DFT results

CuPdY in Cmcm
functional: r2SCAN
real part of the relative permittivity at 633 nm: -5.1
imaginary part of the relative permittivity at 633 nm: 13

ZnGa2Se2S2 in P-42m, 2 + 2 superlattice
functional: PET-OMAD-S (machine-learned potential)
heat of formation: -0.7 eV per atom

VIr2Pd in Ama2
functional: r2SCAN
unscreened plasma energy of the conduction electrons: 3.77 eV
minimum unscreened plasma energy over polarizations: 3.08 eV
αs (opaque sample): 33 %
T_vis of a 10 nm film: 7 %
hyperbolic bandwidth: 0.00 eV
mean imaginary part of the interband dielectric function from 800 to 2500 nm: 58

trigonal HfS2(0001)/tetragonal PtS(100) interface
functional: r²SCAN+rVV10
work of separation per unit area: 0.919 J/m²
closest atomic contact across the interface: 2.39 Å
dipole potential step across the interface: 0.399 eV

Nd4Na5Si4O16F in I-4
functional: r2SCAN
mean on-site interatomic force constant (IFC) for Na: 35 N/m
mean on-site interatomic force constant (IFC) for Nd: 255 N/m
mean on-site interatomic force constant (IFC) for Si: 747 N/m
mean on-site interatomic force constant (IFC) for O: 266 N/m
mean on-site interatomic force constant (IFC) for F: 73 N/m

Mg6Zn5Al in Cmmm
functional: r2SCAN
n(Zn 3d) per atom summed over filled states: 10
barycentre of the filled part of the Zn 3d band referenced to the Fermi energy: -7.70 eV
n(Al 3p) per atom summed over filled states: 3.6
barycentre of the filled part of the Al 3p band referenced to the Fermi energy: -3.00 eV

MoInMg2O6 in P1
functional: r²SCAN+U
effective density of states in the valence band at 300 K: 7.7e+20 cm^-3
spacing between the uppermost valence band and the next one of like spin: 1.49 eV
E_VBM − E_VBM(opposite spin): 1.50 eV

Au3SbTe in R3m
functional: r²SCAN+rVV10
wavelength at the reflectance minimum: 480 nm
reflectivity at the dip: 42 %